{"formula": "Al3NiNb2", "sg": "P63/mmc", "xc": "r2SCAN+rVV10", "volume of the conventional unit cell (Z = 2) [Å³]": 177.1, "volume per atom [Å³]": 14.76}
{"formula": "wurtzite CdSe", "xc": "PET-OMat-S (machine-learned potential)", "unit-cell volume [Å³]": 119.6, "number of atoms in the cell": 4}
{"formula": "hcp Ni", "sg": "P63/mmc", "xc": "MEAM (force field)", "unit cell volume [Å³]": 21.87, "number of atoms in the cell": 2}
{"formula": "AlTa3C2 MAX phase", "xc": "PET-MAD-S 1.6 (machine-learned potential)", "conventional cell volume (12 atoms) [Å³]": 157.8, "volume per atom [Å³]": 13.15}